Simulation summary

Crystal	Symmetry	Functional	Result
CaGaPt	Pnma	PET-OMat-S (machine-learned potential)	volume of the conventional unit cell 244.8 Å³; number of atoms in the cell 12
HOTl	R-3m	rev-vdW-DF2	volume of the conventional unit cell (hexagonal axes) 317.9 Å³; number of atoms in the cell 18
Mg2Si	P63/mmc	DFT-PBE	volume of the conventional unit cell 113.1 Å³; number of formula units Z 2
MnP-type AsMo	-	DFT-r2SCAN	volume of the conventional unit cell (Z = 4) 130.2 Å³
FrO4Tc	I41/amd	DFT-r2SCAN	volume of the conventional unit cell (24 atoms) 528.7 Å³
LiMnP2	P63/mmc	DFT-r2SCAN	volume of the conventional unit cell (8 atoms) 108.4 Å³; volume per atom 13.55 Å³
Nb2S	P4/nmm	GFN1-xTB (tight binding)	volume of the conventional unit cell 101.4 Å³; number of formula units Z 2
AuInMoS4	Pca21	r2SCAN+rVV10	volume of the conventional unit cell (28 atoms) 586.3 Å³; volume per atom 20.94 Å³
Co3Nb4NiSn4	P-43m	DFT-r2SCAN	volume of the conventional unit cell (Z = 1) 209.8 Å³
ZnGa2As2	P63/mmc	r2SCAN+rVV10	volume of the conventional unit cell 208.0 Å³; number of atoms in the cell 10
C2WZr	P-6m2	SevenNet-l3i5 (machine-learned potential)	volume of the conventional unit cell (Z = 1) 48.36 Å³
As2In3P	C222	DFT-r2SCAN	volume of the conventional unit cell (24 atoms) 661.0 Å³